Simulation summary

Calculations on YAu2O4 (yttrium gold oxide) in C2/c with r2SCAN yield a nearest neighbours (Au–O) of 2.01 Å and a nearest neighbours (Y–O) of 2.36 Å.

With HSE06, we obtain for Hg36O35(O3) in P1 a net moment of 0.00 μB per atom.

With r2SCAN, we obtain for the Ni-Rh-Ir compound Ni3RhIr in P-1 a field gradient Vzz (Rh) of 1.44 ×10²¹ V/m².

With PBEsol, we obtain for the Ag-Sn-Bi compound AgSnBi in P-43m a density of states within about 0.4 eV of the Fermi level of 0.505 states/eV per atom.

Calculations on the Co-Ni-Ir compound CoNiIr in C2/m with r2SCAN yield a states at the Fermi level per eV per atom of its element (Co 3d) of 0.96, a states at the Fermi level per eV per atom of its element (Ni 3d) of 0.97 and a states at the Fermi level per eV per atom of its element (Ir 5d) of 0.75.

Calculations on ScGaGe in Cmcm with r²SCAN+rVV10 yield an energy of formation of -0.60 eV per atom.

Calculations on ZrSn5N8 in R-3m with GLLB-SC yield a theoretical smallest direct gap of 1.719 eV.

Calculations on the Ti-Cd compound Ti2Cd in I4/mmm with r2SCAN yield a mean Bader basin volume (Ti) of 15.0 Å³ and a mean Bader basin volume (Cd) of 23.3 Å³.

Calculations on the Nb-Cu compound Nb5Cu in P4/mmm with LDA yield a density of states within about 0.2 eV of the Fermi level of 0.925 states/eV per atom.

Calculations on Ag2HgSiS2Te2 in Aem2 with HSE06 yield an onset of strong absorption (10 per μm) of 2.473 eV, a reflectance at 589 nm of 27.33 %, a refractive index at 589 nm of 3.185, an extinction coefficient at 589 nm of 0.132, a refractive index at 193 nm of 2.135 and an extinction coefficient at 193 nm of 1.721.

With r²SCAN+rVV10 shifted to the HSE06 gap, we obtain for Cs2IrCl2F4 in I4/mmm a refractive index at 589 nm (across c) of 1.70 and a refractive index at 589 nm (along c) of 1.84.

Calculations on a Te_{Se} center (site 2 of 4) in MgCd5Se6 (magnesium cadmium selenide) in R3 (site fraction 1/12) with PBEsol+D3(BJ) yield a theoretical widest gap near the Fermi level of 0.823 eV and a theoretical gap between filled and empty levels of 0.823 eV.

With r2SCAN, we obtain for Hf2As (hafnium arsenide) in Pnma an interband ε2 (0.5 eV) of 38, an interband ε2 (0.75 eV) of 30, an interband ε2 (1 eV) of 27, an interband ε2 (1.25 eV) of 25, an interband ε2 (1.5 eV) of 27 and an interband ε2 (2 eV) of 20.

With r²SCAN+U+rVV10, we obtain for cobalt(II) hexafluoroantimonate (CoSb2F12) in P-1 an exfoliation energy of 18.3 meV/Å², an exfoliation energy of 29 meV/atom, a layer ionisation energy of 9.60 eV and a layer electron affinity of 5.64 eV.

Calculations on Ni2Sc2O7 (nickel scandium oxide) in Fd-3m with r²SCAN+U yield a gap slope with pressure of 10.4 meV/GPa, a theoretical gap slope with log volume of -2.42 eV, a theoretical least direct gap slope with log volume of -2.30 eV and a hydrostatic bulk modulus of 232 GPa.

With r2SCAN, we obtain for GdB6 in Pm-3m a bulk modulus of 179 GPa. In the lab, GdB6 (Pm-3m) shows a bulk modulus of 190 GPa (single crystal, 298 K, X-ray compression).